Compound & Space group & System & Functional & Remark & Result \\
\hline
Sm$_{3}$CuSnS$_{7}$ & P6$_{3}$, hexagonal & - & DFT (r2SCAN) & - & refractive indices for light polarised (across c) 2.675; refractive indices for light polarised (along c) 2.634 \\
Mg$_{6}$NiPt$_{5}$ & Cmmm, orthorhombic & - & DFT (r2SCAN) & - & permittivity at 633 nm (ε1) -9.8; permittivity at 633 nm (ε2) 17 \\
Cs$_{2}$MoO$_{2}$F$_{4}$ & Cmc2$_{1}$, orthorhombic & - & DFT (r2SCAN) & - & energy above hull 0.0 meV/atom; cohesive energy 4.61 eV/atom; density 4.56 g/cm³ \\
Sr$_{6}$Nb$_{2}$O$_{11}$ & P1, triclinic & - & DFT (r2SCAN) & - & bulk modulus 99 GPa \\
ScIrSi2 & Pnma & - & DFT (r2SCAN) & - & interband ε2 (3 eV) 19; interband ε2 (5 eV) 12 \\
GdMn3V4O12 & R-3 & - & hybrid DFT (HSE06) & - & calculated least direct gap 1.56 eV \\
Li$_{5}$VO$_{4}$F & Cc, monoclinic & - & r²SCAN+U & - & field gradient Vzz (V) 4.15 ×10²¹ V/m²; field gradient's asymmetry (V) 0.37; quadrupole coupling size (V) 5.21 MHz; highest NQR line (V) 1.10 MHz; field gradient Vzz (F) -0.68 ×10²¹ V/m²; field gradient's asymmetry (F) 0.59 \\
Gd3WO6(BO3) & P63 & at 600 K & DFT (r2SCAN) & - & median free path (heat carriers) 12 nm; median speed (heat carriers) 2.5 km/s; median lifetime (heat carriers) 4.0 ps \\
Rb$_{2}$KSnF$_{6}$ & R-3m, rhombohedral & - & DFT (r2SCAN) & - & energy above hull 84 meV/atom; cohesive energy 3.90 eV/atom; density 3.49 g/cm³; formation energy with spin-orbit coupling -2.812 eV/atom \\
Ga$_{3}$AlSb$_{4}$ & P-43m, cubic & antimony-on-aluminum antisite ($\mathrm{Sb_{Al}}$), at the chemical potential limit most favorable to the defect & r²SCAN+rVV10 with HSE06 band edges & - & formation energy with Fermi level in mid gap 1.59 eV \\
melt-quenched amorphous germanium-selenium-sulfur (7 at.% Ge, 73 at.% Se and 20 at.% S) & - & - & r²SCAN with HSE06's shift & a learned potential made the glass & refractive index at 1550 nm 2.511 \\
In$_{4}$AsP$_{3}$ & P-43m, cubic & - & strained cells' stresses (r²SCAN+rVV10) & - & longitudinal modulus, as AMSET was given it 111 GPa \\
SrCaNi$_{4}$Sn$_{2}$ & P-6m2, hexagonal & - & DFT (r2SCAN) & - & electrons per atom (filled shells, Ni 3d) 9.0; band centre from the Fermi level (filled shells, Ni 3d) -1.63 eV; electrons per atom (filled shells, Sn 5s) 1.5; band centre from the Fermi level (filled shells, Sn 5s) -8.20 eV; electrons per atom (filled shells, Sn 5p) 3.5; band centre from the Fermi level (filled shells, Sn 5p) -3.12 eV \\
BaSrIn & C2/m, monoclinic & - & DFT (r2SCAN) & - & resistivity times mean free path along worst axis 183 ×10⁻¹⁶ Ω m²; spin polarisation of current 95 % \\
β1-potassium hexafluorouranate(IV) & - & at a temperature of 300 K & r²SCAN+U & - & median speed (heat carriers along the best direction) 2.4 km/s; median lifetime (heat carriers along the best direction) 2.3 ps \\
Ba2TeI2 & P-3m1 & - & r²SCAN+rVV10 & - & energy above hull 61 meV/atom; cohesive energy 4.01 eV/atom; density 4.61 g/cm³; formation energy with spin-orbit coupling -2.029 eV/atom \\
LaIrAs & I41md & (112) surface, ending in Ir over La and, on the other side, ending in As over La & DFT (r2SCAN) & - & mean surface energy 0.98 J/m²; mean tensile surface stress averaged over directions 0.9 N/m \\
strontium tetraborate (SrB$_{4}$O$_{7}$) & Pmn2$_{1}$, orthorhombic & (010) slab & DFT (r2SCAN) & - & surface ionization energy 6.3 eV \\
WFePt2 & P4/mmm & - & DFT (LDA) & - & bulk modulus 286 GPa \\
Hf4SnS8 & R-3m & - & DFT (r2SCAN) & - & permittivity at 633 nm (ε1) 6.3; permittivity at 633 nm (ε2) 1.1 \\
In$_{2}$SiS$_{5}$ & P2$_{1}$, monoclinic & - & r²SCAN+rVV10 & - & magnetic moment 0.0 μB/atom \\
Cu$_{2}$MgSiSe$_{2}$S$_{2}$ & C2, monoclinic & - & DFT (r2SCAN) & - & bulk modulus 74 GPa \\
Ni(NH$_{3}$)$_{4}$(SCN)$_{2}$ & C2/m, monoclinic & - & r²SCAN+rVV10 & - & calculated least direct gap 3.52 eV \\
melt-quenched amorphous silicon-selenium (37 at.% Si and 63 at.% Se) & - & - & DFT (r2SCAN) & a learned potential made the glass & static dielectric constant 6.500 \\
monoclinic zirconium dioxide & - & aluminum–nitrogen complex ($\mathrm{Al_{Zr}}$–$\mathrm{N_{O}}$) & PBE0 & the host may rearrange around N_O(+3) & binding energy (positive if they attract) (Al_Zr(-1) + N_O(+3) → Al_Zr–N_O(+2)) 2.85 eV \\
BaCu$_{2}$GaAl$_{2}$ & Cmcm, orthorhombic & - & DFT (r2SCAN) & - & volume 19 Å³/atom \\
ScTe$_{3}$ & P2$_{1}$/m, monoclinic & - & DFT (r2SCAN) & - & magnetic moment 0.0 μB/atom \\
2H-tungsten disulphide & P6$_{3}$/mmc, hexagonal & tungsten monovacancy ($\mathrm{V_{W}}$) & hybrid DFT (HSE06) & - & transition level above valence band (0/-1) 0.25 eV; transition level below conduction band (0/-1) 1.26 eV; transition level above valence band (-1/-2) 0.81 eV; transition level below conduction band (-1/-2) 0.70 eV \\
Bi$_{2}$O$_{2}$BrI & P4mm, tetragonal & atomically thin sheet, 1-layer slab & HSEsol & - & electron effective mass 0.22 m_e \\
Rb$_{2}$NaP & P6$_{3}$/mmc, hexagonal & (0001) slab & r²SCAN+rVV10 & - & surface energy 0.2 J/m2 \\
CaYCuGa & F-43m & - & DFT (r2SCAN) & - & interband ε2 (3 eV) 14; interband ε2 (5 eV) 5.7 \\
Mn$_{9}$Al$_{2}$Si$_{8}$O$_{24}$(OH)$_{8}$ & P-1, triclinic & - & r²SCAN+U & - & formation energy -2.4 eV/atom \\